compound, symmetry, method, result
monoclinic ScZrIr2, C2/m, r²SCAN, cell volume 137.8 Å³; number of atoms in the cell 8
monoclinic Sc8MnCu2, C2/m, MACE-MPA-0 (machine-learned potential), cell volume (Z = 2) 449.6 Å³